Calculated properties

Within MACE-MPA-0 (machine-learned potential), Zn₅CdSnO₈ (space group No. 71) is found to have a unit cell volume of 350.2 Å³, a number of formula units Z of 2 and a volume per atom of 11.67 Å³.
RbCr₈O₁₆ (space group No. 85) was studied in r2SCAN, where its unit cell volume (Z = 2) equals 561.0 Å³.
Ag₃Ga₄ (space group No. 139) was studied in r2SCAN, where its unit cell volume (Z = 2) equals 243.6 Å³ and its volume per atom equals 17.40 Å³.
Within PBEsol, In₄PAs₃ (space group No. 25) is found to have a unit cell volume of 219.8 Å³, a number of formula units Z of 1 and a volume per atom of 27.47 Å³.
TlNb₂S₄ (space group No. 166) was studied in r2SCAN+rVV10, where its unit cell volume (hexagonal axes) equals 438.5 Å³ and its number of atoms in the cell equals 21.
Within r2SCAN+rVV10, KBaPdTaO₆ (space group No. 186) is found to have a unit cell volume (Z = 4) of 527.2 Å³.
Within r2SCAN+U, SrV4O10 (space group Cm) is found to have a unit cell volume of 384.6 Å³ and a number of formula units Z of 2.
hexagonal ZrO was studied in LAK, where its unit cell volume equals 80.01 Å³ and its number of formula units Z equals 3.
Within SevenNet-0 (machine-learned potential), K3TaNb2O9 (space group P4mm) is found to have a unit cell volume (Z = 1) of 202.2 Å³ and a volume per atom of 13.48 Å³.
Within PBE+D3(BJ), Cd₂SSe (space group No. 31) is found to have a unit cell volume (8 atoms) of 217.9 Å³.
Within PBEsol, Ca₂RhCuN (space group No. 123) is found to have a unit cell volume of 90.20 Å³ and a number of formula units Z of 1.
A15 Zr₃Au (space group No. 223) was studied in r2SCAN0, where its unit cell volume (Z = 2) equals 166.2 Å³.